Computed values

Calculations on electrons in monoclinic MgY2Te4 in C2/m with HSE06 + spin-orbit coupling yield a Seebeck coefficient α for a doping density of 1e+18/cm³ at 900 K of -706 μV K⁻¹, a Seebeck coefficient α for a doping density of 1e+19/cm³ at 900 K of -512 μV K⁻¹, a Seebeck coefficient α for a doping density of 1e+20/cm³ at 900 K of -316 μV K⁻¹ and a Seebeck coefficient α for a doping density of 1e+21/cm³ at 900 K of -133 μV K⁻¹.

With r2SCAN + spin-orbit coupling, we obtain for electrons in TiGeO4 in P21/c a Seebeck coefficient α for a doping density of 1e+18/cm³ at 900 K of -740 μV K⁻¹, a Seebeck coefficient α for a doping density of 1e+19/cm³ at 900 K of -542 μV K⁻¹, a Seebeck coefficient α for a doping density of 1e+20/cm³ at 900 K of -348 μV K⁻¹ and a Seebeck coefficient α for a doping density of 1e+21/cm³ at 900 K of -181 μV K⁻¹.

With r2SCAN + spin-orbit coupling, we obtain for holes in monoclinic GaLiBr4 in P21/c a Seebeck coefficient α for a doping density of 1e+18/cm³ at 900 K of 770 μV K⁻¹, a Seebeck coefficient α for a doping density of 1e+19/cm³ at 900 K of 572 μV K⁻¹, a Seebeck coefficient α for a doping density of 1e+20/cm³ at 900 K of 374 μV K⁻¹ and a Seebeck coefficient α for a doping density of 1e+21/cm³ at 900 K of 179 μV K⁻¹.

With HSE06 + spin-orbit coupling, we obtain for holes in rhombohedral Bi4Te3Se3 in R3m a Seebeck coefficient α for a doping density of 1e+20/cm³ at 900 K of 186 μV K⁻¹ and a Seebeck coefficient α for a doping density of 1e+21/cm³ at 900 K of 93 μV K⁻¹.

Calculations on holes in rhombohedral SnMgTe2 in R-3m with HSE06 + spin-orbit coupling yield a Seebeck coefficient α for a doping density of 1e+18/cm³ at 900 K of -109 μV K⁻¹, a Seebeck coefficient α for a doping density of 1e+19/cm³ at 900 K of -88 μV K⁻¹ and a Seebeck coefficient α for a doping density of 1e+20/cm³ at 900 K of 72 μV K⁻¹.

With r2SCAN + spin-orbit coupling, we obtain for electrons in triclinic V2Ca2O7 in P-1 (remark: The electrons are so heavy that they may hop rather than move in bands, which the calculation assumes) a Seebeck coefficient α for a doping density of 1e+18/cm³ at 900 K of -880 μV K⁻¹, a Seebeck coefficient α for a doping density of 1e+19/cm³ at 900 K of -681 μV K⁻¹, a Seebeck coefficient α for a doping density of 1e+20/cm³ at 900 K of -483 μV K⁻¹ and a Seebeck coefficient α for a doping density of 1e+21/cm³ at 900 K of -285 μV K⁻¹.

Calculations on electrons in 1:2 ordered perovskite Ta2ZnBa3O9 with HSE06 + spin-orbit coupling yield a Seebeck coefficient α for a doping density of 1e+18/cm³ at 900 K of -709 μV K⁻¹, a Seebeck coefficient α for a doping density of 1e+19/cm³ at 900 K of -511 μV K⁻¹, a Seebeck coefficient α for a doping density of 1e+20/cm³ at 900 K of -322 μV K⁻¹ and a Seebeck coefficient α for a doping density of 1e+21/cm³ at 900 K of -166 μV K⁻¹.

Calculations on electrons in α-Bi2O3 in P21/c with r2SCAN + spin-orbit coupling yield a Seebeck coefficient α for a doping density of 1e+18/cm³ at 900 K of -711 μV K⁻¹, a Seebeck coefficient α for a doping density of 1e+19/cm³ at 900 K of -513 μV K⁻¹, a Seebeck coefficient α for a doping density of 1e+20/cm³ at 900 K of -318 μV K⁻¹ and a Seebeck coefficient α for a doping density of 1e+21/cm³ at 900 K of -135 μV K⁻¹.

Calculations on holes in monoclinic ScP3O9 in Cc with HSE06 + spin-orbit coupling (remark: The holes are so heavy that they may hop rather than move in bands, which the calculation assumes) yield a Seebeck coefficient α for a doping density of 1e+18/cm³ at 900 K of 795 μV K⁻¹, a Seebeck coefficient α for a doping density of 1e+19/cm³ at 900 K of 597 μV K⁻¹, a Seebeck coefficient α for a doping density of 1e+20/cm³ at 900 K of 398 μV K⁻¹ and a Seebeck coefficient α for a doping density of 1e+21/cm³ at 900 K of 197 μV K⁻¹.

Calculations on electrons in CuAu-type GaInP2 with r2SCAN + spin-orbit coupling yield a Seebeck coefficient α for a doping density of 1e+18/cm³ at 900 K of -493 μV K⁻¹, a Seebeck coefficient α for a doping density of 1e+19/cm³ at 900 K of -311 μV K⁻¹ and a Seebeck coefficient α for a doping density of 1e+20/cm³ at 900 K of -177 μV K⁻¹.

With HSE06 + spin-orbit coupling, we obtain for electrons in monoclinic AlAgTeSe in Cc a Seebeck coefficient α for a doping density of 1e+18/cm³ at 900 K of -401 μV K⁻¹, a Seebeck coefficient α for a doping density of 1e+19/cm³ at 900 K of -212 μV K⁻¹ and a Seebeck coefficient α for a doping density of 1e+20/cm³ at 900 K of -78 μV K⁻¹.

With HSE06 + spin-orbit coupling, we obtain for electrons in rhombohedral InAlB2O6 in R-3 a Seebeck coefficient α for a doping density of 1e+18/cm³ at 900 K of -580 μV K⁻¹, a Seebeck coefficient α for a doping density of 1e+19/cm³ at 900 K of -382 μV K⁻¹, a Seebeck coefficient α for a doping density of 1e+20/cm³ at 900 K of -194 μV K⁻¹ and a Seebeck coefficient α for a doping density of 1e+21/cm³ at 900 K of -61 μV K⁻¹.